Computed values

orthorhombic K(NH3)2NH2 (C2221, #20), mobile electrons by HSE06+SOC => 900 K Seebeck coefficient when doped to 1e+18 carriers per cubic centimeter -542 uV/K, 900 K Seebeck coefficient when doped to 1e+19 carriers per cubic centimeter -345 uV/K, 900 K Seebeck coefficient when doped to 1e+20 carriers per cubic centimeter -162 uV/K
tetragonal vanadium nitride (VN) (I41md, #109), mobile electrons by r2SCAN+SOC (remark: The undoped crystal's own electrons and holes change the coefficient by 10 μV/K or more up to 10¹⁹ per cm³ at 300 K, up to 10²⁰ at 600 K and up to 10²¹ at 900 K, and the second set's often at heavier doping and lower temperature too. Those values, of which some even have their sign reversed, hang on the gap, and on giving electrons and holes the same relaxation time. r2SCAN usually makes a gap too narrow. HSE06 gives these bands a gap of 0.34 eV) => 900 K Seebeck coefficient when doped to 1e+18 carriers per cubic centimeter 33 uV/K, 900 K Seebeck coefficient when doped to 1e+19 carriers per cubic centimeter 27 uV/K, 900 K Seebeck coefficient when doped to 1e+20 carriers per cubic centimeter -38 uV/K, 900 K Seebeck coefficient when doped to 1e+21 carriers per cubic centimeter -194 uV/K
rhombohedral HgInPSe (R3m, #160), mobile electrons by r2SCAN+SOC (remark: The undoped crystal's own electrons and holes change the coefficient by 10 μV/K or more up to 10¹⁸ per cm³ at 600 K and up to 10¹⁸ at 900 K, and the second set's often at heavier doping and lower temperature too. Those values hang on the gap, and on giving electrons and holes the same relaxation time. r2SCAN usually makes a gap too narrow. HSE06 gives these bands a gap of 0.55 eV) => 900 K Seebeck coefficient when doped to 1e+18 carriers per cubic centimeter -116 uV/K, 900 K Seebeck coefficient when doped to 1e+19 carriers per cubic centimeter -113 uV/K
rhombohedral SiAsSe3 (R-3, #148), p-type transport by HSE06+SOC => 900 K Seebeck coefficient when doped to 1e+18 carriers per cubic centimeter 621 uV/K, 900 K Seebeck coefficient when doped to 1e+19 carriers per cubic centimeter 423 uV/K, 900 K Seebeck coefficient when doped to 1e+20 carriers per cubic centimeter 228 uV/K, 900 K Seebeck coefficient when doped to 1e+21 carriers per cubic centimeter 72 uV/K
low-temperature monoclinic barium bismuthate (P21/c, #14), p-type transport by HSE06+SOC => 900 K Seebeck coefficient when doped to 1e+18 carriers per cubic centimeter -41 uV/K, 900 K Seebeck coefficient when doped to 1e+19 carriers per cubic centimeter 375 uV/K, 900 K Seebeck coefficient when doped to 1e+20 carriers per cubic centimeter 325 uV/K, 900 K Seebeck coefficient when doped to 1e+21 carriers per cubic centimeter 129 uV/K
monoclinic Ba2GeTe2S2 (P21/m, #11), mobile electrons by HSE06+SOC => 900 K Seebeck coefficient when doped to 1e+18 carriers per cubic centimeter -614 uV/K, 900 K Seebeck coefficient when doped to 1e+19 carriers per cubic centimeter -417 uV/K, 900 K Seebeck coefficient when doped to 1e+20 carriers per cubic centimeter -228 uV/K, 900 K Seebeck coefficient when doped to 1e+21 carriers per cubic centimeter -81 uV/K
hexagonal Sn6SiO8 (P63mc, #186), mobile electrons by HSE06+SOC => 900 K Seebeck coefficient when doped to 1e+18 carriers per cubic centimeter -646 uV/K, 900 K Seebeck coefficient when doped to 1e+19 carriers per cubic centimeter -448 uV/K, 900 K Seebeck coefficient when doped to 1e+20 carriers per cubic centimeter -253 uV/K, 900 K Seebeck coefficient when doped to 1e+21 carriers per cubic centimeter -69 uV/K
HfTiO4 (I41md), holes by HSE06+SOC => 900 K Seebeck coefficient when doped to 1e+18 carriers per cubic centimeter 725 uV/K, 900 K Seebeck coefficient when doped to 1e+19 carriers per cubic centimeter 527 uV/K, 900 K Seebeck coefficient when doped to 1e+20 carriers per cubic centimeter 331 uV/K, 900 K Seebeck coefficient when doped to 1e+21 carriers per cubic centimeter 153 uV/K